cubic MgCd2TeO6 in Fm-3m by PBEsol -> conventional cell volume 468.7 Å³, number of formula units Z 4